Formula & Symmetry & Functional & Result \\
\hline
Hf3 Pt2 Se10 & C2/m & GAM & hole mass (harmonic mean over directions) 0.539 m_e \\
Gd1 In2 La1 Ni4 & Pmm2 & r²SCAN & resistivity times mean free path along worst axis 22.0 ×10⁻¹⁶ Ω m²; spin polarisation of current -8 % \\